1. HgSr2O2Cl2 (C2/m): DFT-PBEsol cell volume V (Z = 2) 302.0 Å³
2. AuAgY2Ca2Te6 (Amm2): PET-MAD-S 1.6 (machine-learned potential) conventional cell volume 707.6 Å³, number of atoms in the cell 24, volume per atom 29.48 Å³
3. FeAu9Cu2 (P4/mmm): DFT-PBEsol cell volume V (12 atoms) 189.2 Å³
4. LiVO5 (Imm2): DFT-PBE unit cell volume 246.7 Å³, number of atoms in the cell 14, volume per atom 17.62 Å³
5. lithium hexafluorogermanate (Li2GeF6) (P-31m): vdW-DF2 unit cell volume 92.43 Å³, number of atoms in the cell 9
6. Ga2InSb3 (Cmc2_1): DFT-r2SCAN volume of the unit cell (24 atoms) 740.3 Å³
7. B2AsP (Pmc2_1): DFT-HSE06 unit cell volume (Z = 2) 100.0 Å³, volume per atom 12.51 Å³
8. Li2Mn2(PO4)3 (P21/c): r2SCAN+U unit cell volume 838.3 Å³, number of atoms in the cell 76, volume per atom 11.03 Å³
9. GeSi5 (Cmc2_1): SevenNet-l3i5 (machine-learned potential) unit cell volume (Z = 4) 541.5 Å³
10. Al3Au5Y2 (Cmc2_1): DFT-r2SCAN cell volume V 767.2 Å³, number of atoms in the cell 40
11. Zr3GeO8 (Pmmm): SevenNet-0 (machine-learned potential) volume of the conventional unit cell (12 atoms) 150.1 Å³
12. monocalcium aluminate (CaAl2O4) (Fd-3m): DFT-r2SCAN cell volume V 602.6 Å³, number of formula units Z 8
13. vanadium ditelluride (VTe2) (Pa-3): rVV10 volume of the unit cell 316.7 Å³, number of formula units Z 4, volume per atom 26.39 Å³
14. Bi2AlGa (P-4m2): WC unit-cell volume 127.5 Å³, number of formula units Z 1
15. AlInO2 (I4mm): B3PW91 unit cell volume (8 atoms) 120.5 Å³
16. HfCr2Na2S6 (C2/m): DFT-r2SCAN unit cell volume 440.7 Å³, number of atoms in the cell 22
17. MoSi3C4 (P3m1): MACE-MPA-0 (machine-learned potential) unit cell volume 88.09 Å³, number of formula units Z 1, volume per atom 11.01 Å³
18. Y5Sn13 (Immm): DFT-r2SCAN volume of the conventional unit cell (Z = 2) 948.6 Å³, volume per atom 26.35 Å³
19. AlCuSi2As4 (I-42m): DFT-r2SCAN unit cell volume (16 atoms) 337.1 Å³
20. PdSnS (Pca21): DFT-r2SCAN unit cell volume 235.6 Å³, number of formula units Z 4
21. Cu2Sr3Si3 (Cmcm): DFT-r2SCAN unit cell volume 760.6 Å³, number of formula units Z 4
22. Laves phase Bi2Cs: DFT-PBE cell volume 955.3 Å³, number of atoms in the cell 24
23. WNb (Cmme): vdW-DF unit cell volume 139.8 Å³, number of formula units Z 4, volume per atom 17.48 Å³
24. bismuth selenobromide (BiSeBr) (P6_3mc): PET-OMAD-S+D3(BJ) (machine-learned potential) cell volume V 173.4 Å³, number of atoms in the cell 6, volume per atom 28.90 Å³
25. Mo3WS2Se6 (P3m1): GFN1-xTB (tight binding) (remark: doubtful: it relaxed to a cell whose proportions differ from the given one's by over 8%) volume of the conventional unit cell (12 atoms) 229.4 Å³
26. RuYH3 (Pm-3m): DFT-r2SCAN unit cell volume (Z = 1) 48.05 Å³, volume per atom 9.610 Å³
27. ScAuH4 (Cmmm): PBE+D3(BJ) unit-cell volume (12 atoms) 110.4 Å³
28. Al4ScYN6 (Cm): DFT-PBEsol unit-cell volume 286.9 Å³, number of formula units Z 2
29. SnBaS3 (C2/m): DFT-HSE06 cell volume (Z = 4) 580.5 Å³, volume per atom 29.03 Å³
30. sodium iridate (Na2IrO3) (C2/m): revTPSS volume of the unit cell (Z = 4) 274.8 Å³, volume per atom 11.45 Å³
31. FeIrLaB2 (I-4m2): DFT-r2SCAN volume of the unit cell 148.0 Å³, number of formula units Z 2
32. TaAgCl6 (R-3): BEEF-vdW conventional cell volume (hexagonal axes, 24 atoms) 653.4 Å³